First-principles data

| compound | functional | CBO (second layer relative to the first layer) [eV] | VBO (first layer relative to the second layer) [eV] | calculated Eg(first layer) [eV] | calculated Eg(second layer) [eV] |
|---|---|---|---|---|---|
| InxGa1−xP (x = 0.1875)/InxAl1−xP (x = 0.5), coherently strained to (001)-oriented GaAs | HSE06 + spin-orbit coupling | -0.050 | 0.401 | 1.849 | 2.199 |